First-principles data

crystal  symmetry  theory  result
La2GaSi2  Immm, no. 71  DFT (r2SCAN)  electrons per atom (filled shells, Ga 4p) 2.1; band centre from the Fermi level (filled shells, Ga 4p) -2.49 eV; electrons per atom (filled shells, Si 3p) 2.8; band centre from the Fermi level (filled shells, Si 3p) -2.50 eV
Ti2Co12P7  P-6, no. 174  DFT (r2SCAN)  electrons per atom (filled shells, Ti 3d) 3.0; band centre from the Fermi level (filled shells, Ti 3d) -2.45 eV; electrons per atom (filled shells, Co 3d) 7.9; band centre from the Fermi level (filled shells, Co 3d) -2.42 eV; electrons per atom (filled shells, P 3p) 3.7; band centre from the Fermi level (filled shells, P 3p) -5.80 eV
C18H12N2O4Zn  P-1, no. 2  r2SCAN+rVV10  electrons per atom (filled shells, N 2p) 3.6; band centre from the valence band top (filled shells, N 2p) -4.40 eV; electrons per atom (filled shells, H 1s) 0.7; band centre from the valence band top (filled shells, H 1s) -5.82 eV; electrons per atom (filled shells, Zn 3d) 10; band centre from the valence band top (filled shells, Zn 3d) -3.92 eV
TlAgAcBr5  C2/c, no. 15  r2SCAN+rVV10  electrons per atom (filled shells, Tl 6s) 2.0; band centre from the valence band top (filled shells, Tl 6s) -3.54 eV; electrons per atom (filled shells, Tl 6p) 0.8; electrons per atom (filled shells, Ag 4d) 9.9; band centre from the valence band top (filled shells, Ag 4d) -1.99 eV; electrons per atom (filled shells, Ac 6d) 1.6
La3PdAg2In3  P-62m  DFT (r2SCAN)  electrons per atom (filled shells, Ag 4d) 9.7; band centre from the Fermi level (filled shells, Ag 4d) -5.35 eV; electrons per atom (filled shells, In 5s) 1.2; band centre from the Fermi level (filled shells, In 5s) -5.52 eV; electrons per atom (filled shells, In 5p) 2.2; band centre from the Fermi level (filled shells, In 5p) -2.02 eV
Tl2HfCl6  Fm-3m, no. 225  r2SCAN+rVV10  electrons per atom (filled shells, Tl 6s) 2.0; band centre from the valence band top (filled shells, Tl 6s) -2.53 eV; electrons per atom (filled shells, Tl 6p) 0.6; electrons per atom (filled shells, Hf 5d) 2.4; electrons per atom (filled shells, Cl 3p) 5.4; band centre from the valence band top (filled shells, Cl 3p) -1.42 eV
BaY2CuO5  Pnma, no. 62  r2SCAN+U  electrons per atom (filled shells, Ba 5p) 5.9; band centre from the valence band top (filled shells, Ba 5p) -10.99 eV; electrons per atom (filled shells, Y 4d) 1.3; band centre from the valence band top (filled shells, Y 4d) -2.61 eV; electrons per atom (filled shells, Cu 3d) 9.2; band centre from the valence band top (filled shells, Cu 3d) -3.49 eV
BaLaPd8B2  P6/mmm, no. 191  DFT (r2SCAN)  electrons per atom (filled shells, Pd 4d) 9.3; band centre from the Fermi level (filled shells, Pd 4d) -3.22 eV; electrons per atom (filled shells, B 2p) 2.4; band centre from the Fermi level (filled shells, B 2p) -4.55 eV
Ag5Ga4Sn  C2/m, no. 12  DFT (r2SCAN)  electrons per atom (filled shells, Sn 5s) 1.5; band centre from the Fermi level (filled shells, Sn 5s) -6.82 eV; electrons per atom (filled shells, Sn 5p) 2.4; band centre from the Fermi level (filled shells, Sn 5p) -3.98 eV
La5Ag2Al  I4/mcm, no. 140  DFT (r2SCAN)  electrons per atom (filled shells, La 5d) 2.3; band centre from the Fermi level (filled shells, La 5d) -1.26 eV; electrons per atom (filled shells, La 4f) 0.1; band centre from the Fermi level (filled shells, La 4f) -0.95 eV; electrons per atom (filled shells, Ag 4d) 9.7; band centre from the Fermi level (filled shells, Ag 4d) -5.17 eV
HfNiZn  P-62m, no. 189  DFT (r2SCAN)  electrons per atom (filled shells, Hf 5d) 3.4; band centre from the Fermi level (filled shells, Hf 5d) -2.44 eV; electrons per atom (filled shells, Ni 3d) 8.9; band centre from the Fermi level (filled shells, Ni 3d) -2.26 eV; electrons per atom (filled shells, Zn 3d) 9.9; band centre from the Fermi level (filled shells, Zn 3d) -7.29 eV
Mg2Pt8As  P4/mmm  DFT (r2SCAN)  electrons per atom (filled shells, Pt 5d) 9.0; band centre from the Fermi level (filled shells, Pt 5d) -3.27 eV; electrons per atom (filled shells, As 4s) 1.6; band centre from the Fermi level (filled shells, As 4s) -12.47 eV; electrons per atom (filled shells, As 4p) 3.5; band centre from the Fermi level (filled shells, As 4p) -5.45 eV
Mg3In2Sn  P4/mmm  DFT (r2SCAN)  electrons per atom (filled shells, In 5s) 1.4; band centre from the Fermi level (filled shells, In 5s) -5.45 eV; electrons per atom (filled shells, In 5p) 2.8; band centre from the Fermi level (filled shells, In 5p) -3.00 eV; electrons per atom (filled shells, Sn 5s) 1.7; band centre from the Fermi level (filled shells, Sn 5s) -7.25 eV
Sr6N3HCl2  P-3m1  DFT (r2SCAN)  electrons per atom (filled shells, N 2p) 4.9; band centre from the valence band top (filled shells, N 2p) -0.32 eV; electrons per atom (filled shells, H 1s) 1.6; band centre from the valence band top (filled shells, H 1s) -3.02 eV; electrons per atom (filled shells, Cl 3p) 5.8; band centre from the valence band top (filled shells, Cl 3p) -4.87 eV
PdPtAgAl  P4mm  DFT (r2SCAN)  electrons per atom (filled shells, Pd 4d) 9.4; band centre from the Fermi level (filled shells, Pd 4d) -3.32 eV; electrons per atom (filled shells, Pt 5d) 9.1; band centre from the Fermi level (filled shells, Pt 5d) -3.67 eV; electrons per atom (filled shells, Ag 4d) 9.8; band centre from the Fermi level (filled shells, Ag 4d) -4.40 eV
Cu3Sb  P63/mmc  DFT (r2SCAN)  electrons per atom (filled shells, Cu 3d) 9.8; band centre from the Fermi level (filled shells, Cu 3d) -3.41 eV; electrons per atom (filled shells, Sb 5s) 1.8; band centre from the Fermi level (filled shells, Sb 5s) -10.05 eV; electrons per atom (filled shells, Sb 5p) 4.0; band centre from the Fermi level (filled shells, Sb 5p) -4.32 eV
RbNa2Ge17  Fd-3m, no. 227  DFT (r2SCAN)  electrons per atom (filled shells, Rb 4p) 6.0; band centre from the Fermi level (filled shells, Rb 4p) -13.27 eV; electrons per atom (filled shells, Ge 4s) 1.4; band centre from the Fermi level (filled shells, Ge 4s) -9.54 eV; electrons per atom (filled shells, Ge 4p) 2.7; band centre from the Fermi level (filled shells, Ge 4p) -4.30 eV
C12H26N2O10  P-1, no. 2  r2SCAN+rVV10  electrons per atom (filled shells, C 2p) 2.6; band centre from the valence band top (filled shells, C 2p) -4.87 eV; electrons per atom (filled shells, H 1s) 0.6; band centre from the valence band top (filled shells, H 1s) -5.38 eV; electrons per atom (filled shells, O 2p) 4.7; band centre from the valence band top (filled shells, O 2p) -2.99 eV
PtCu4Zn3  Pmma  DFT (r2SCAN)  electrons per atom (filled shells, Pt 5d) 9.3; band centre from the Fermi level (filled shells, Pt 5d) -3.41 eV; electrons per atom (filled shells, Cu 3d) 9.8; band centre from the Fermi level (filled shells, Cu 3d) -3.15 eV; electrons per atom (filled shells, Zn 3d) 10; band centre from the Fermi level (filled shells, Zn 3d) -7.71 eV
GdY2Mg3ZnTl2  Amm2, no. 38  DFT (r2SCAN)  electrons per atom (filled shells, Zn 3d) 10; band centre from the Fermi level (filled shells, Zn 3d) -7.19 eV; electrons per atom (filled shells, Tl 6s) 1.4; band centre from the Fermi level (filled shells, Tl 6s) -7.05 eV; electrons per atom (filled shells, Tl 6p) 3.0; band centre from the Fermi level (filled shells, Tl 6p) -1.63 eV
LiTlSnBr4  P21/m  r2SCAN+rVV10  electrons per atom (filled shells, Br 4p) 5.5; band centre from the valence band top (filled shells, Br 4p) -1.92 eV
MgBeS2  Cm, no. 8  DFT (r2SCAN)  electrons per atom (filled shells, S 3p) 5.0; band centre from the valence band top (filled shells, S 3p) -2.03 eV
Zr2TaZn  Pmmm  DFT (r2SCAN)  electrons per atom (filled shells, Zr 4d) 3.3; band centre from the Fermi level (filled shells, Zr 4d) -1.57 eV; electrons per atom (filled shells, Ta 5d) 4.0; band centre from the Fermi level (filled shells, Ta 5d) -1.44 eV; electrons per atom (filled shells, Zn 3d) 9.9; band centre from the Fermi level (filled shells, Zn 3d) -7.14 eV
Zr2TiNi4As4  Pm  DFT (r2SCAN)  electrons per atom (filled shells, Zr 4d) 3.2; band centre from the Fermi level (filled shells, Zr 4d) -3.04 eV; electrons per atom (filled shells, Ti 3d) 2.9; band centre from the Fermi level (filled shells, Ti 3d) -2.31 eV; electrons per atom (filled shells, Ni 3d) 8.9; band centre from the Fermi level (filled shells, Ni 3d) -2.29 eV